DFT results

PET-OMat-S (machine-learned potential) gives Rb$_{2}$CaMn$_{2}$Te$_{4}$ (#12) a volume of the unit cell of 648.6 Å³ and a number of formula units Z of 2.

r2SCAN gives AgCd$_{6}$Sn (#123) a unit cell volume (Z = 1) of 173.9 Å³.

r²SCAN+U predicts that IrVO$_{4}$ (#12) has a unit-cell volume of 593.3 Å³, a number of formula units Z of 8 and a volume per atom of 12.36 Å³.

EAM (force field) predicts that Mg$_{2}$AuCu (#225) has a cell volume (16 atoms) of 292.1 Å³.